First-principles data

3R beta-CuSCN in #160, C 1s XPS peak, reference: graphite, in space group 194
functional: r2SCAN
E_B measured from E_VBM: 285.78 eV
ΔBE: 1.38 eV
initial-state shift: 0.98 eV
final-state part of the XPS binding energy shift: 0.39 eV

ordered Ga₀.₂₅Al₀.₇₅P in #215, P 2p XPS peak, reference: CoP, in space group 62
functional: r2SCAN
E_B measured from E_VBM: 127.36 eV
ΔBE: -2.14 eV
initial-state shift: -2.85 eV
final-state part of the XPS binding energy shift: 0.71 eV

G-type La₂Si₂O₇, Si 2p3/2 XPS peak
functional: HSE06
E_B measured from E_VBM: 97.97 eV